crystal, symmetry, method, result
KLaTi2O6, Fm-3m, MACE-MPA-0 (machine-learned potential), unit cell volume (40 atoms) 483.5 Å³
LaHSe2, "P21/m, no. 11", r2SCAN+D3(BJ), unit cell volume (Z = 2) 197.5 Å³